monoclinic Ga₂O₃, N–In complex (N_O–In_Ga) | HSE (remark: In_Ga–N_O(+5) can rearrange into a lower defect; the host may rearrange around In_Ga–N_O(+5); In_Ga–N_O(+5) may not be converged; In_Ga–N_O(+4) can rearrange into a lower defect; In_Ga–N_O(+4) has rearranged away from the named sites; In_Ga–N_O(+4) may not be converged; the host may rearrange around In_Ga–N_O(+4)) | (+5/+4) transition level above the valence band 0.38 eV | (+5/+4) transition level below the conduction band 3.80 eV